DFT results

With DFT (r2SCAN), we obtain for ScMgCuSe₃ [Cmcm] a vibrational entropy (50 K) of 27.6 J/(mol K), a vibrational entropy (100 K) of 83.4 J/(mol K), a vibrational entropy (200 K) of 168.6 J/(mol K), a vibrational entropy (298 K) of 224.4 J/(mol K), a vibrational entropy (600 K) of 326.4 J/(mol K) and a vibrational entropy (1000 K) of 402.6 J/(mol K).